BeMn3S4 (space group Cm) was studied in TASK, where its net magnetic moment equals 0.00 μB/formula unit. Within r2SCAN, Sr2MgWO6 (space group I4/m) is found to have a magnetic moment per formula unit of 0.00 μB. Within r2SCAN, RbSc3Zr2N6 (space group P-3m1) is found to have a total spin moment per formula unit of 0.00 μB. Within r2SCAN, NiFeHf3Mo17S39 (space group P1) is found to have a total magnetic moment of 0.00 μB/formula unit. Within r2SCAN, ThIrI (space group P4/nmm) is found to have a net moment of 0.00 μB/formula unit. PbCdUO6 (space group Pmma) was studied in r2SCAN, where its total magnetic moment equals 0.00 μB per formula unit. Within r2SCAN, FrGaF4 (space group P4/nmm) is found to have a net moment of 0.00 μB/formula unit. sellaite (MgF2) was studied in r²SCAN+rVV10, where its total magnetic moment equals 0.00 μB/formula unit.